At the r²SCAN+rVV10 level, triclinic LiCl2 (lithium chloride) (P-1, triclinic) shows a conventional cell volume of 124.5 Å³, a number of formula units Z of 2 and a volume per atom of 20.75 Å³.
At the DFT (PBEsol) level, WPd5Pt3 (Imm2) shows a volume of the conventional unit cell of 264.7 Å³ and a number of atoms in the cell of 18.
At the r2SCAN meta-GGA level, CdHg2SeTe2 (P3m1) shows a conventional cell volume of 199.7 Å³ and a number of atoms in the cell of 6.
According to r²SCAN+rVV10, Mn4(OH)9F7·H2O (P1) has a unit cell volume (32 atoms) of 303.0 Å³ and a volume per atom of 9.470 Å³.
According to r2SCAN meta-GGA, cubic Mg-Nb-Au compound MgNbAu2 (Fm-3m, cubic) has a unit-cell volume of 283.0 Å³ and a number of atoms in the cell of 16.
At the r²SCAN+U level, orthorhombic CaNi2O4 (calcium nickel oxide) (Imma, orthorhombic) shows a volume of the conventional unit cell (28 atoms) of 322.3 Å³.
According to DFT (PBEsol), monoclinic LaIrB (lanthanum iridium boride) (P21/c, monoclinic) has a volume of the unit cell (12 atoms) of 224.0 Å³.
According to DFT-LDA, Ga3Al2As2Sb3 (R3m) has a conventional cell volume (hexagonal axes, 30 atoms) of 769.3 Å³ and a volume per atom of 25.64 Å³.